- Rb2AgRhF6 (space group Fm-3m): r2SCAN+rVV10 unit-cell volume (Z = 4) 640.0 Å³
- Na4RuIr3Ge4 (space group P-42m): r²SCAN unit-cell volume (Z = 1) 235.1 Å³, volume per atom 19.59 Å³